DFT results

VSe2 (F-43m, No. 216) | r2SCAN+rVV10 | volume of the unit cell (48 atoms) 983.0 Å³
KCrI4 (R-3, No. 148) | PBE | volume of the unit cell (hexagonal axes, Z = 9) 2149 Å³
rock-salt HgS | MACE-MPA-0 (machine-learned potential) | volume of the unit cell 175.0 Å³ | number of formula units Z 4
PtHg4 (Im-3m, No. 229) | PBEsol | volume of the unit cell (Z = 2) 241.1 Å³
VMoH4 (P4/mmm, No. 123) | r²SCAN | volume of the unit cell 41.04 Å³ | number of atoms in the cell 6
PtSi7O16 (C2) | r²SCAN | volume of the unit cell (48 atoms) 722.4 Å³
La10Bi8O27 (P1, No. 1) | HSE06 | volume of the unit cell 817.2 Å³ | number of atoms in the cell 45
Zr4NbC5 (I4/mmm, No. 139) | r²SCAN | volume of the unit cell 253.4 Å³ | number of formula units Z 2
Hf4SeS3Te4 (Cm, No. 8) | r2SCAN+D3(BJ) | volume of the unit cell 648.9 Å³ | number of formula units Z 2
Pt3Sn2Sb (Cmcm, No. 63) | r2SCAN+rVV10 | volume of the unit cell 486.2 Å³ | number of atoms in the cell 24 | volume per atom 20.26 Å³
ilmenite LiNbO3 | PBEsol | volume of the unit cell (hexagonal axes) 330.6 Å³ | number of formula units Z 6 | volume per atom 11.02 Å³
Hf3Si3N8 (P31c, No. 159) | r²SCAN | volume of the unit cell (28 atoms) 371.3 Å³ | volume per atom 13.26 Å³
Ag16GaAl15Se8S24 (P1, No. 1) | r2SCANh | volume of the unit cell 1409 Å³ | number of formula units Z 1
ferroelectric LiTaO3 (R3c) | r²SCAN | volume of the unit cell (hexagonal axes, 30 atoms) 315.9 Å³ | volume per atom 10.53 Å³
Sr2ZnSn2OS6 (P-42_1m, No. 113) | rev-vdW-DF2 | volume of the unit cell 593.8 Å³ | number of formula units Z 2 | volume per atom 24.74 Å³
CoPtN (R-3m, No. 166) | r²SCAN | volume of the unit cell (hexagonal axes, 18 atoms) 193.3 Å³